Simulation summary

| Crystal | Symmetry | Method | Result |
|---|---|---|---|
| tetragonal B2ReTa2 | P4/mbm, #127 | r²SCAN | total magnetic moment per formula unit 0.00 μB |
| Hg5Te3 | P3m1 | r²SCAN | total spin moment 0.00 μB per formula unit |
| tetragonal CaHf3N4 | I4/mmm, #139 | r2SCAN+rVV10 | magnetic moment per formula unit 0.00 μB |
| triclinic BrCl6SSb | P-1, #2 | r2SCAN+D4 | total magnetic moment per formula unit 0.00 μB |